Computed values

GGA-PBE gives AuGa2 (space group Fm-3m) a unit-cell volume (Z = 4) of 238.7 Å³.